DFT results

Crystal, Space group, Case, Functional, Remark, Result
Ti2Co2Pt, P4/mbm, -, DFT (r2SCAN), -, plasma frequency 2.81 eV; rms Fermi velocity 2.81 ×10⁵ m/s; resistivity times mean free path 19.2 ×10⁻¹⁶ Ω m²; lowest plasma frequency 2.45 eV; highest plasma frequency 3.43 eV; resistivity times mean free path along best axis 14.7 ×10⁻¹⁶ Ω m²
FeNi2CuN, P4/mmm, -, DFT (r2SCAN), -, nearest neighbours (Ni–N) 1.86 Å; nearest neighbours (Fe–N) 1.88 Å; nearest neighbours (Fe–Cu) 2.63 Å
AgCuIn2Sn2S8, Imm2, -, DFT (r2SCAN), -, electron density of states mass 0.19 m_e; effective density of conduction states at 300 K 2.2e+18 per cm³; distance to the next conduction band 0.10 eV; hole mass 1.4 m_e; hole density of states mass 6.6 m_e; effective density of valence states at 300 K 4.2e+20 per cm³
FrAgSnF6, P312, -, DFT-PBEsol, -, shear modulus (Hill average) 5.83 GPa; Young's modulus (Hill average) 16.02 GPa; elastic constant C11 35.85 GPa; elastic constant C12 27.31 GPa; elastic constant C13 14.26 GPa; elastic constant C33 22.22 GPa
Al5N2P2Sb, I-4m2, -, hybrid DFT (HSE06), doubtful: it includes the strain energy of another functional's geometry, formation energy -0.57 eV per atom
ZnIr2S4, Fd-3m, -, DFT (r2SCAN), -, strongest infrared line 326 cm-1; strongest infrared line's intensity 222 km/mol; total infrared intensity 382 km/mol; highest polar longitudinal frequency 360 cm-1
α-quartz SiO2, -, pair made of an O interstitial and a substitutional C impurity at the Si site, hybrid DFT (HSE06), -, net spin moment (charge +1) 1 μB; net spin moment (charge 0) 0 μB
TiCuIn, Cmcm, "(110) slab, In-terminated, with Cu beneath", DFT (r2SCAN), -, moment within spheres of topmost atoms (Ti) 0.66 μB
TaW3, P2/m, -, PBEsol+SOC, -, plasma energy 6.2 eV; root mean square Fermi speed 0.82 ×10⁶ m/s; coupling weighted logarithmic mean phonon energy 18 meV; coupling weighted root mean square phonon energy 20 meV; lambda times mean square phonon energy 65 meV²; phonon energy below which half of lambda lies 20 meV
CsLiBr2, P4/nmm, electrons, HSE06+SOC, -, Seebeck coefficient at 300 K (doping 1e+18 per cm³) -360 μV/K; Seebeck coefficient at 300 K (doping 1e+19 per cm³) -174 μV/K; Seebeck coefficient at 300 K (doping 1e+20 per cm³) -50 μV/K
β-In0.25Al0.75GaO3–β-Ga2O3 heterointerface (substrate: β-Al1.25Ga0.75O3(010)), -, -, a dielectric-dependent hybrid+SOC, -, electron barrier from the first layer into the second -0.514 eV; calculated first layer's gap 5.682 eV; calculated second layer's gap 5.260 eV
"Cmcm CaSO4(001) on Fd-3m Si(110), fit 2", -, -, r2SCAN+rVV10 with HSE06 band edges, -, valence offset (film less substrate) -4.01 eV; conduction offset (film less substrate) 3.09 eV
Ga6PAs4Sb, P3m1, -, DFT (r2SCAN), -, lowest optical phonon at the zone centre (negative if imaginary) 36.29 cm⁻¹; mean lattice thermal conductivity at 300 K 23.60 W/(m K); lattice thermal conductivity across the c axis at 300 K 27.84 W/(m K); mean lattice thermal conductivity at 300 K with a single isotope of each element 24.09 W/(m K)
MgCdSi2As4, I-4, -, GLLB-SC, -, electron effective mass 0.19 electron masses
Co(IO3)2·4H2O, P21/c, -, r2SCAN+rVV10, -, field gradient Vzz (Co) -10.0 ×10²¹ V/m²; field gradient's asymmetry (Co) 0.43; quadrupole coupling size (Co) 102 MHz; highest NQR line (Co) 21.4 MHz; field gradient Vzz (I) -55.2 ×10²¹ V/m²; field gradient's asymmetry (I) 0.10
Ca2MnCl6, R-3, -, PBEsol+DMFT, -, largest lasting moment of a d shell in the paramagnet 4.875 μB; largest instantaneous moment of a d shell 4.887 μB